Calculated properties

We ran r2SCAN on SrMgZn3 (P42/mmc) and found that its bulk modulus B is 47 GPa. We ran r2SCAN on La₆NiAg₂ (P2₁/c) and found that its shortest La–Ni distance is 2.71 angstrom and its shortest La–Ag distance is 3.14 angstrom.